First-principles data

compound; space group; method; result
In8IrY2; P4/mmm; DFT-r2SCAN; "E_hull 0.0 meV/atom; cohesive energy per atom 3.64 eV/atom; Fermi-level density of states 0.36 per eV per atom; Sommerfeld parameter γ from the bare DOS at EF 9.2 mJ/(mol K²); crystallographic density Dx 8.27 g/cm³; energy of formation including the spin-orbit interaction -0.503 eV/atom"
Au5Pt2Ba5; C2/m; DFT-r2SCAN; "E_hull 41 meV/atom; cohesive energy per atom 4.02 eV/atom; Fermi-level density of states 0.51 per eV per atom; Sommerfeld parameter γ from the bare DOS at EF 14.4 mJ/(mol K²); crystallographic density Dx 9.45 g/cm³; energy of formation including the spin-orbit interaction -0.770 eV/atom"
Pt2Sr3P3; Cmcm; DFT-r2SCAN; "E_hull 72 meV/atom; cohesive energy per atom 4.55 eV/atom; Fermi-level density of states 0.28 per eV per atom; Sommerfeld parameter γ from the bare DOS at EF 5.36 mJ/(mol K²); crystallographic density Dx 6.82 g/cm³; energy of formation including the spin-orbit interaction -1.171 eV/atom"
InPd2Sr5; I4/mcm; DFT-r2SCAN; "E_hull 0.0 meV/atom; cohesive energy per atom 2.97 eV/atom; Fermi-level density of states 0.32 per eV per atom; Sommerfeld parameter γ from the bare DOS at EF 6.00 mJ/(mol K²); crystallographic density Dx 4.70 g/cm³"
Sc2MnSi2; C2/m; DFT-r2SCAN; "E_hull 1 meV/atom; cohesive energy per atom 4.88 eV/atom; Fermi-level density of states 0.31 per eV per atom; Sommerfeld parameter γ from the bare DOS at EF 3.70 mJ/(mol K²); crystallographic density Dx 3.89 g/cm³"
AgPd3; Cmmm; DFT-r2SCAN; "E_hull 5 meV/atom; cohesive energy per atom 3.83 eV/atom; Fermi-level density of states 0.98 per eV per atom; Sommerfeld parameter γ from the bare DOS at EF 9.24 mJ/(mol K²); crystallographic density Dx 11.48 g/cm³"
ScMgZr2; P4mm; DFT-r2SCAN; "E_hull 45 meV/atom; cohesive energy per atom 4.27 eV/atom; Fermi-level density of states 1.11 per eV per atom; Sommerfeld parameter γ from the bare DOS at EF 10.44 mJ/(mol K²); crystallographic density Dx 4.48 g/cm³"
AuPd2Nb; Pmmn; DFT-r2SCAN; "E_hull 15 meV/atom; cohesive energy per atom 4.87 eV/atom; Fermi-level density of states 0.61 per eV per atom; Sommerfeld parameter γ from the bare DOS at EF 5.72 mJ/(mol K²); crystallographic density Dx 13.11 g/cm³; energy of formation including the spin-orbit interaction -0.368 eV/atom"
Cu2TiP2; P6_3/mmc; DFT-r2SCAN; "E_hull 67 meV/atom; cohesive energy per atom 4.39 eV/atom; Fermi-level density of states 0.38 per eV per atom; Sommerfeld parameter γ from the bare DOS at EF 4.50 mJ/(mol K²); crystallographic density Dx 5.49 g/cm³"
Mn7Ca2P4; Pmn2_1; DFT-r2SCAN; "E_hull 94 meV/atom; cohesive energy per atom 3.77 eV/atom; Fermi-level density of states 0.68 per eV per atom; Sommerfeld parameter γ from the bare DOS at EF 20.9 mJ/(mol K²); crystallographic density Dx 4.73 g/cm³"
AuAgYLa; Amm2; DFT-r2SCAN; "E_hull 31 meV/atom; cohesive energy per atom 4.17 eV/atom; Fermi-level density of states 0.70 per eV per atom; Sommerfeld parameter γ from the bare DOS at EF 6.60 mJ/(mol K²); crystallographic density Dx 8.46 g/cm³; energy of formation including the spin-orbit interaction -0.601 eV/atom"
LaZn2Ga2; I4/mmm; DFT-r2SCAN; "E_hull 0.0 meV/atom; cohesive energy per atom 3.10 eV/atom; Fermi-level density of states 0.27 per eV per atom; Sommerfeld parameter γ from the bare DOS at EF 3.15 mJ/(mol K²); crystallographic density Dx 6.97 g/cm³"
Sn2Se2S; Cmc2_1; r²SCAN+rVV10; "E_hull 124 meV/atom; cohesive energy per atom 3.44 eV/atom; Fermi-level density of states 0.46 per eV per atom; Sommerfeld parameter γ from the bare DOS at EF 5.40 mJ/(mol K²); crystallographic density Dx 5.71 g/cm³; energy of formation including the spin-orbit interaction -0.350 eV/atom"
Ga6InAg; Pmm2; DFT-r2SCAN; "E_hull 106 meV/atom; cohesive energy per atom 2.70 eV/atom; Fermi-level density of states 0.30 per eV per atom; Sommerfeld parameter γ from the bare DOS at EF 5.60 mJ/(mol K²); crystallographic density Dx 6.98 g/cm³"
Ag4Zn3; P6/mmm; DFT-r2SCAN; "E_hull 52 meV/atom; cohesive energy per atom 2.26 eV/atom; Fermi-level density of states 0.36 per eV per atom; Sommerfeld parameter γ from the bare DOS at EF 5.88 mJ/(mol K²); crystallographic density Dx 9.26 g/cm³"
ZnAgMg2; P4/mmm; DFT-r2SCAN; "E_hull 32 meV/atom; cohesive energy per atom 2.08 eV/atom; Fermi-level density of states 0.26 per eV per atom; Sommerfeld parameter γ from the bare DOS at EF 2.48 mJ/(mol K²); crystallographic density Dx 5.21 g/cm³"